DFT results

According to PW91, GaAlN2 (P3m1) has a cell volume V of 45.55 Å³ and a number of formula units Z of 1.